DFT results

Compound & Symmetry & System & Functional & Remark & Result \\
\hline
ScZr$_{2}$Mn & I4/mmm, #139 & - & r²SCAN & - & unsigned quadrupole coupling constant (QCC) of Zr 0.389 MHz; highest pure quadrupole resonance frequency of zirconium 0.117 MHz; EFG V$_{zz}$ (Mn) -0.59 ×10²¹ V/m²; EFG asymmetry (Mn) 0.00; unsigned quadrupole coupling constant (QCC) of Mn 4.69 MHz; highest pure quadrupole resonance frequency of manganese 1.41 MHz \\
SnF$_{3}$ & Fm$\bar{3}$m, #225 & - & r²SCAN & has imaginary modes & largest imaginary phonon frequency -56 1/cm; highest phonon frequency ω$_{max}$ 593 1/cm; highest LO phonon frequency at Γ 583 1/cm \\
Pd$_{3}$Au & Imm2, #44 & - & r²SCAN & - & Fermi-level density of states 1.06 per eV per atom \\
CsPSSe$_{2}$ & Immm, #71 & +1.6% strain along the [100] axis, no transverse cell relaxation & GGA-PBEsol & - & lowest zone-center optical phonon frequency (negative if imaginary) 27.55 1/cm \\
(101)-oriented D022 VNi$_{3}$ surface & - & top layer a half-occupied layer of Ni, then Ni and V & r²SCAN & - & surface relaxation Δz of the outer Ni atoms (relative to the slab center, outward positive) -0.12 angstrom \\
Mg2NF & I41/amd & electrons & r2SCAN with spin–orbit coupling & - & S at carrier concentration 1e+18 cm⁻³ and T = 600 K -434 uV/K; S at carrier concentration 1e+19 cm⁻³ and T = 600 K -241 uV/K; S at carrier concentration 1e+20 cm⁻³ and T = 600 K -86 uV/K \\
RhIrBi$_{6}$ & P$\bar{1}$, #2 & - & r2SCAN+rVV10 & - & EFG V$_{zz}$ (Rh) -3.95 ×10²¹ V/m² \\
CsCmO3 & Pm-3m & - & r²SCAN & - & imaginary part of the dielectric constant due to interband transitions at 0.5 eV 14; imaginary part of the dielectric constant due to interband transitions at 0.75 eV 3.8; imaginary part of the dielectric constant due to interband transitions at 1 eV 20; imaginary part of the dielectric constant due to interband transitions at 1.25 eV 21; imaginary part of the dielectric constant due to interband transitions at 1.5 eV 8.9; imaginary part of the dielectric constant due to interband transitions at 2 eV 3.0 \\
La(SO4)Br & C2/m & - & HSE & - & computed smallest direct band-gap energy E$_{g}$,dir 4.81 eV; computed energy gap including spin-orbit interaction 4.76 eV \\
HfFe5 & F-43m & - & DFT-LDA & - & density of states within about 0.2 eV of the Fermi energy 1.006 states/eV per atom; spin polarization ratio near the Fermi energy -24.23 %; max. atomic spin moment m$_{s}$ 2.756 μB \\
Ag$_{2}$CrF$_{8}$ & P$\bar{1}$, #2 & - & r2SCAN+U & has imaginary modes; without LO-TO splitting & top zone-centre optical mode 623 1/cm \\
CuCdSbSe$_{3}$ & P2$_{1}$3, #198 & - & r2SCAN+rVV10 & - & computed band gap E$_{g}$ 1.55 eV \\